Compound	Space group	Functional	Result
YFe3Si2	No. 194	r²SCAN	unscreened free-carrier plasma energy ħω_p 4.04 eV; lowest principal unscreened plasma frequency 2.78 eV; energy of the lowest plasmon mode 17.14 eV; LSPR quality factor −ε′/ε″ (λ = 633 nm) 0.11; solar absorptance αs (opaque) 44 %; visible light transmittance of a 10 nm film 29 %
TaCoNiZn	No. 216	r²SCAN	unscreened free-carrier plasma energy ħω_p 3.22 eV; energy of the lowest plasmon mode 16.29 eV; solar absorptance αs (opaque) 48 %; visible light transmittance of a 10 nm film 22 %; average imaginary part of the interband relative permittivity (800–2500 nm) 18
Sc4NiIn12	No. 229	r²SCAN	unscreened free-carrier plasma energy ħω_p 3.07 eV; energy of the lowest plasmon mode 12.20 eV; LSPR quality factor −ε′/ε″ (λ = 633 nm) 0.27; solar absorptance αs (opaque) 34 %; visible light transmittance of a 10 nm film 17 %; average imaginary part of the interband relative permittivity (800–2500 nm) 58
BaPtAg	No. 187	r²SCAN	unscreened free-carrier plasma energy ħω_p 3.96 eV; lowest principal unscreened plasma frequency 2.47 eV; energy of the lowest plasmon mode 6.50 eV; solar absorptance αs (opaque) 57 %; visible light transmittance of a 10 nm film 40 %; spectral width of the indefinite-permittivity range 0.13 eV
Ca2Pt7CuP3	No. 119	r²SCAN	unscreened free-carrier plasma energy ħω_p 2.94 eV; lowest principal unscreened plasma frequency 1.58 eV; energy of the lowest plasmon mode 15.89 eV; LSPR quality factor −ε′/ε″ (λ = 633 nm) 0.25; solar absorptance αs (opaque) 41 %; visible light transmittance of a 10 nm film 26 %
La2Au3Ga5	No. 72	r²SCAN	unscreened free-carrier plasma energy ħω_p 4.01 eV; lowest principal unscreened plasma frequency 3.63 eV; energy of the lowest plasmon mode 13.34 eV; LSPR quality factor −ε′/ε″ (λ = 633 nm) 0.08; solar absorptance αs (opaque) 40 %; visible light transmittance of a 10 nm film 26 %
CaNi2Sn	No. 166	r²SCAN	unscreened free-carrier plasma energy ħω_p 5.47 eV; lowest principal unscreened plasma frequency 2.94 eV; energy of the lowest plasmon mode 6.39 eV; solar absorptance αs (opaque) 44 %; visible light transmittance of a 10 nm film 39 %; spectral width of the indefinite-permittivity range 0.48 eV
MgRh2P	Cmcm	r²SCAN	unscreened free-carrier plasma energy ħω_p 4.12 eV; lowest principal unscreened plasma frequency 3.07 eV; energy of the lowest plasmon mode 20.99 eV; solar absorptance αs (opaque) 48 %; visible light transmittance of a 10 nm film 34 %; spectral width of the indefinite-permittivity range 0.00 eV
PaHSeCl	No. 160	r²SCAN+rVV10	unscreened free-carrier plasma energy ħω_p 0.67 eV; lowest principal unscreened plasma frequency 0.36 eV; energy of the lowest plasmon mode 12.14 eV; solar absorptance αs (opaque) 79 %; visible light transmittance of a 10 nm film 84 %; spectral width of the indefinite-permittivity range 0.00 eV
ScZnAl	No. 71	r²SCAN	unscreened free-carrier plasma energy ħω_p 4.85 eV; lowest principal unscreened plasma frequency 4.67 eV; energy of the lowest plasmon mode 14.26 eV; LSPR quality factor −ε′/ε″ (λ = 633 nm) 0.08; solar absorptance αs (opaque) 45 %; visible light transmittance of a 10 nm film 36 %
Y2HfIr4Ge3	P-4m2	r²SCAN	unscreened free-carrier plasma energy ħω_p 3.05 eV; lowest principal unscreened plasma frequency 2.46 eV; energy of the lowest plasmon mode 17.79 eV; solar absorptance αs (opaque) 52 %; visible light transmittance of a 10 nm film 30 %; spectral width of the indefinite-permittivity range 0.00 eV
LaIr3	No. 166	r²SCAN	unscreened free-carrier plasma energy ħω_p 2.89 eV; lowest principal unscreened plasma frequency 2.83 eV; LSPR quality factor −ε′/ε″ (λ = 633 nm) 0.21; solar absorptance αs (opaque) 36 %; visible light transmittance of a 10 nm film 15 %; spectral width of the indefinite-permittivity range 0.00 eV
TaAl4	I4/m	r²SCAN	unscreened free-carrier plasma energy ħω_p 4.23 eV; lowest principal unscreened plasma frequency 3.33 eV; energy of the lowest plasmon mode 17.73 eV; solar absorptance αs (opaque) 45 %; visible light transmittance of a 10 nm film 13 %; spectral width of the indefinite-permittivity range 0.00 eV
PdPtCuAu	No. 99	r²SCAN	unscreened free-carrier plasma energy ħω_p 6.10 eV; lowest principal unscreened plasma frequency 5.37 eV; energy of the lowest plasmon mode 23.82 eV; LSPR quality factor −ε′/ε″ (λ = 633 nm) 0.62; solar absorptance αs (opaque) 30 %; visible light transmittance of a 10 nm film 26 %
Sr2Zn3In6	P-62m	r²SCAN	unscreened free-carrier plasma energy ħω_p 3.36 eV; lowest principal unscreened plasma frequency 2.80 eV; energy of the lowest plasmon mode 11.05 eV; LSPR quality factor −ε′/ε″ (λ = 633 nm) 0.02; solar absorptance αs (opaque) 38 %; visible light transmittance of a 10 nm film 13 %
Y3Ni2	Cmmm	r²SCAN	unscreened free-carrier plasma energy ħω_p 3.42 eV; lowest principal unscreened plasma frequency 2.71 eV; energy of the lowest plasmon mode 12.26 eV; LSPR quality factor −ε′/ε″ (λ = 633 nm) 0.26; solar absorptance αs (opaque) 41 %; visible light transmittance of a 10 nm film 27 %
CaMg4Ag5	No. 123	r²SCAN	unscreened free-carrier plasma energy ħω_p 7.09 eV; lowest principal unscreened plasma frequency 6.48 eV; energy of the lowest plasmon mode 8.30 eV; LSPR quality factor −ε′/ε″ (λ = 633 nm) 1.3; solar absorptance αs (opaque) 17 %; visible light transmittance of a 10 nm film 31 %
Ba2Pd5P	No. 107	r²SCAN	unscreened free-carrier plasma energy ħω_p 2.90 eV; lowest principal unscreened plasma frequency 1.00 eV; solar absorptance αs (opaque) 55 %; visible light transmittance of a 10 nm film 33 %; spectral width of the indefinite-permittivity range 0.13 eV; average imaginary part of the interband relative permittivity (800–2500 nm) 13
LaNiAl9	No. 194	r²SCAN	unscreened free-carrier plasma energy ħω_p 4.01 eV; lowest principal unscreened plasma frequency 3.31 eV; energy of the lowest plasmon mode 14.63 eV; LSPR quality factor −ε′/ε″ (λ = 633 nm) 0.56; solar absorptance αs (opaque) 27 %; visible light transmittance of a 10 nm film 14 %
Ca2Pd5Zn2Sb	P4/mbm	r²SCAN	unscreened free-carrier plasma energy ħω_p 3.47 eV; lowest principal unscreened plasma frequency 2.73 eV; energy of the lowest plasmon mode 9.58 eV; LSPR quality factor −ε′/ε″ (λ = 633 nm) 0.39; solar absorptance αs (opaque) 40 %; visible light transmittance of a 10 nm film 28 %
CrIrBe4	No. 216	r²SCAN	unscreened free-carrier plasma energy ħω_p 3.79 eV; energy of the lowest plasmon mode 7.16 eV; solar absorptance αs (opaque) 52 %; visible light transmittance of a 10 nm film 23 %; average imaginary part of the interband relative permittivity (800–2500 nm) 15
BaCuAs2	No. 42	r²SCAN	unscreened free-carrier plasma energy ħω_p 3.04 eV; lowest principal unscreened plasma frequency 1.07 eV; energy of the lowest plasmon mode 12.73 eV; solar absorptance αs (opaque) 60 %; spectral width of the indefinite-permittivity range 0.40 eV
SrRh2SiAs	No. 107	r²SCAN	unscreened free-carrier plasma energy ħω_p 3.43 eV; lowest principal unscreened plasma frequency 3.31 eV; energy of the lowest plasmon mode 15.94 eV; solar absorptance αs (opaque) 49 %; visible light transmittance of a 10 nm film 31 %; spectral width of the indefinite-permittivity range 0.00 eV
Y6SeS5	No. 12	r²SCAN	unscreened free-carrier plasma energy ħω_p 4.55 eV; lowest principal unscreened plasma frequency 3.55 eV; energy of the lowest plasmon mode 2.99 eV; width of the transparency window above the plasmon 0.00 eV; LSPR quality factor −ε′/ε″ (λ = 633 nm) 2.6; solar absorptance αs (opaque) 27 %